Calculated properties

rhombohedral ZnAuScO4 [R3m]
functional: DFT (PBEsol)
unit cell volume (hexagonal axes): 263.8 Å³
number of formula units Z: 3
volume per atom: 12.56 Å³

trigonal HgZn2S3 [P3m1]
functional: r2SCAN meta-GGA
unit cell volume (6 atoms): 129.3 Å³